Computed values

| crystal | space group | theory | cell volume [Å³] | number of formula units Z |
|---|---|---|---|---|
| alpha-cristobalite SiO2 | P41212 | rigid-ion Morse (force field) | 159.4 | 4 |
| LaNi2Si3 | P6/mmm | PBEsol | 89.02 | 1 |